Simulation summary

Q: What does r2SCAN give for UIr (#199)?
A: The cell volume is 289.8 Å³, the number of atoms in the cell is 16 and the volume per atom is 18.11 Å³.

Q: What does PBEsol give for SrCu2O2 (I41/amd)?
A: The cell volume (20 atoms) is 285.8 Å³.

Task: estimate the PBE+D3(BJ) result for SbAsI6 (#146).
Answer: cell volume (hexagonal axes) 917.3 Å³, number of formula units Z 3 and volume per atom 38.22 Å³

Task: estimate the r2SCAN result for VNi3Se4 (#44).
Answer: cell volume (Z = 4) 617.8 Å³ and volume per atom 19.30 Å³

Task: estimate the r2SCAN+U result for SrMnF4 (I41/a).
Answer: cell volume 352.1 Å³ and number of atoms in the cell 24

Task: estimate the MACE-MPA-0 (machine-learned potential) result for CuNi5Zn2 (I4/mmm).
Answer: cell volume 185.7 Å³ and number of formula units Z 2

Task: estimate the LDA+U result for BaZrP2O8 (#164).
Answer: cell volume 172.7 Å³, number of formula units Z 1 and volume per atom 14.39 Å³

Q: What does r2SCAN give for Nb5W (Cmmm)?
A: The cell volume is 211.0 Å³ and the number of atoms in the cell is 12.